DFT results

Compound  Symmetry  Case  Method  Result
Zr2Pt4Zn3  No. 12  -  r2SCAN  width of hyperbolic range 0.00 eV; mean interband ε2 from 800 to 2500 nm 34
YSc2Mg8  No. 12  -  r2SCAN  permittivity at 633 nm (ε1) -10; permittivity at 633 nm (ε2) 18
Zr6IrTe2  No. 157  titanium at the zirconium position (14-fold site), substitution level 1/18  r2SCAN  density of states within about 0.4 eV of the Fermi level 0.647 states/eV per atom
Hf4Al11Si  No. 47  (001) slab, top layer Al, then Hf and, on the other side, top layer 2 Al, then HfAl  r2SCAN  mean surface energy 1.65 J/m²; mean tensile surface stress averaged over directions 0.5 N/m
Ni5CuB2  No. 71  -  r2SCAN  width of hyperbolic range 0.00 eV; mean interband ε2 from 800 to 2500 nm 43
Sr5Cd4In  No. 123  -  r2SCAN  states at the Fermi level 0.67 per eV per atom
AsS2  P-1  holes  HSE06 + SOC  Seebeck coefficient at 900 K (doping 1e+18 per cm³) 752 μV/K; Seebeck coefficient at 900 K (doping 1e+19 per cm³) 553 μV/K; Seebeck coefficient at 900 K (doping 1e+20 per cm³) 356 μV/K; Seebeck coefficient at 900 K (doping 1e+21 per cm³) 165 μV/K
Ni3Sn4  No. 166  -  r2SCAN  highest phonon energy 30 meV
EuBS3O12  No. 15  -  r2SCAN  mean Bader charge (Eu) 2.33 e; mean Bader charge (B) 2.46 e; mean Bader charge (S) 4.12 e; mean Bader charge (O) -1.43 e
Sr2La3CuFe4O15  No. 166  -  r2SCAN+U  formation energy -2.5 eV/atom
CoIrNiAl  No. 47  -  PET-OMat-S (machine-learned potential)  formation energy -0.3 eV/atom
Ba2AgAl2  No. 15  -  r2SCAN  volume 31 Å³/atom
CaSb2O4  No. 12  -  r2SCAN+rVV10  formation energy -2.1 eV/atom
SrMg3SiN4  No. 88  cobalt at the magnesium position, 16f site at (0.02, 0.41, 0.56)  r2SCAN with HSE06 band edges  emission width at 300 K (electron capture at charge +1) 0.57 eV
Mg3Zn5  No. 65  -  r2SCAN  reflectance (450 nm) 88 %; reflectance (550 nm) 88 %; reflectance (633 nm) 87 %; reflectance (650 nm) 86 %
Ti3Zn2N  P4132  -  r2SCAN  formation energy -0.8 eV/atom